AgLaOTe (P4/nmm), vanadium atom occupying a lanthanum lattice site
functional: r2SCAN with HSE06 band edges
remark: further charges may be stable
ZPL position for electron capture by a center of charge 0: 1.49 eV
relaxation energy for electron capture in charge state 0: 0.88 eV
average vibrational quantum for electron capture by a centre of charge 0: 41 meV
lower-bound estimate of the Huang–Rhys parameter S for electron trapping in charge state 0: 21.4
luminescence band maximum for radiative capture of an electron by the defect with charge 0: 0.61 eV

Ca2Al2O5 (Ima2), N on O's site, site 8c at 0.14 0.06 0.48
functional: r2SCAN with HSE06 band edges
remark: further charges may be stable
ZPL position for electron capture by a center of charge 0: 3.28 eV
relaxation energy for electron capture in charge state 0: 1.25 eV
average vibrational quantum for electron capture by a centre of charge 0: 69 meV
lower-bound estimate of the Huang–Rhys parameter S for electron trapping in charge state 0: 18.2
luminescence band maximum for radiative capture of an electron by the defect with charge 0: 2.02 eV